Computed values

1. tetragonal Ba2ZrPbO6 in I4/m: DFT-PBEsol cell volume V (20 atoms) 300.2 Å³
2. monoclinic KHI2 in P21/c: r2SCANh cell volume V 612.6 Å³, number of atoms in the cell 16
3. rhombohedral Al4SiGe3O14 in R-3m: MACE-MPA-0 (machine-learned potential) cell volume V (hexagonal axes, 66 atoms) 608.1 Å³
4. orthorhombic TaNi in Cmcm: HSE12s cell volume V (Z = 4) 113.2 Å³, volume per atom 14.15 Å³